Simulation summary

YMgAu4Ga2 (space group R-3m) by DFT (r2SCAN) → mean Bader charge on yttrium atoms 1.84 e, mean Bader charge on magnesium atoms 1.64 e, mean Bader charge on gold atoms -1.08 e, mean Bader charge on gallium atoms 0.43 e
Sr6N3H2I (space group P-3m1) by DFT (r2SCAN) → mean Bader charge on strontium atoms 1.41 e, mean Bader charge on nitrogen atoms -2.00 e, mean Bader charge on hydrogen atoms -0.81 e, mean Bader charge on iodine atoms -0.81 e
Hg$_{2}$CdO$_{2}$(SeO$_{4}$) (space group No. 2) by DFT (r2SCAN) → mean Bader charge on mercury atoms 1.05 e, mean Bader charge on cadmium atoms 1.42 e, mean Bader charge on selenium atoms 2.95 e, mean Bader charge on oxygen atoms -1.08 e
Zr$_{3}$Se (space group No. 62) by DFT (r2SCAN) → mean Bader charge on zirconium atoms 0.56 e, mean Bader charge on selenium atoms -1.68 e
Zr$_{5}$Ge$_{3}$N (space group No. 193) by DFT (r2SCAN) → mean Bader charge on zirconium atoms 1.42 e, mean Bader charge on germanium atoms -1.75 e, mean Bader charge on nitrogen atoms -1.82 e
Zn$_{3}$Se$_{2}$S (space group No. 9) by DFT (r2SCAN) → mean Bader charge on zinc atoms 0.88 e, mean Bader charge on selenium atoms -0.84 e, mean Bader charge on sulfur atoms -0.96 e
La$_{2}$CuPdO$_{6}$ (space group No. 14) by r2SCAN+U → mean Bader charge on lanthanum atoms 2.16 e, mean Bader charge on copper atoms 1.25 e, mean Bader charge on palladium atoms 1.42 e, mean Bader charge on oxygen atoms -1.17 e
YSc$_{5}$In$_{2}$ (space group No. 55) by DFT (r2SCAN) → mean Bader charge on yttrium atoms 0.99 e, mean Bader charge on indium atoms -2.40 e
Ta$_{2}$MoPt (space group No. 123) by DFT (r2SCAN) → mean Bader charge on tantalum atoms 1.08 e, mean Bader charge on molybdenum atoms -0.35 e, mean Bader charge on platinum atoms -1.80 e
V$_{5}$MoRu$_{4}$ (space group No. 123) by DFT (r2SCAN) → mean Bader charge on vanadium atoms 1.03 e, mean Bader charge on molybdenum atoms -0.57 e, mean Bader charge on ruthenium atoms -1.14 e
Ti$_{3}$Mn$_{2}$ (space group No. 123) by DFT (r2SCAN) → mean Bader charge on titanium atoms 0.80 e, mean Bader charge on manganese atoms -1.20 e
Ti$_{2}$TaNb$_{2}$B$_{6}$ (space group No. 65) by DFT (r2SCAN) → mean Bader charge on titanium atoms 1.36 e, mean Bader charge on tantalum atoms 1.55 e, mean Bader charge on niobium atoms 0.96 e, mean Bader charge on boron atoms -1.03 e
Mg$_{2}$Ag$_{2}$Au (space group No. 12) by DFT (r2SCAN) → mean Bader charge on magnesium atoms 1.56 e, mean Bader charge on silver atoms -0.78 e, mean Bader charge on gold atoms -1.56 e
Ca$_{3}$YZr$_{2}$As$_{6}$ (space group No. 12) by DFT (r2SCAN) → mean Bader charge on calcium atoms 1.42 e, mean Bader charge on yttrium atoms 1.80 e, mean Bader charge on zirconium atoms 1.84 e, mean Bader charge on arsenic atoms -1.63 e
C$_{15}$H$_{11}$Cl$_{2}$NOS (space group No. 2) by r2SCAN+rVV10 → mean Bader charge on carbon atoms 0.14 e, mean Bader charge on hydrogen atoms 0.08 e, mean Bader charge on oxygen atoms -1.23 e, mean Bader charge on nitrogen atoms -1.27 e, mean Bader charge on sulfur atoms 0.03 e, mean Bader charge on chlorine atoms -0.26 e
Ti$_{4}$IrZn (space group No. 12) by DFT (r2SCAN) → mean Bader charge on iridium atoms -2.09 e, mean Bader charge on zinc atoms -0.96 e